DFT results

[r2SCAN+rVV10] cubic Ca3SnO(110)/tetragonal Ca4Sb2O(001) interface, lattice match 2: interface separation energy = 0.690 J m-2, closest atomic contact across the interface = 3.08 Å, interface dipole potential step ΔV = -0.750 eV
[r2SCAN+rVV10] Pna21 CdP2(100) on Pca21 Bi2MoO6(100): interface separation energy = 0.65 J m-2, closest atomic contact across the interface = 2.22 Å, interface dipole potential step ΔV = -0.21 eV